DFT results

AsB<sub>4</sub>BiSb<sub>2</sub> [Amm2] by DFT-PBEsol -> unit cell volume (Z = 2) 276.1 Å³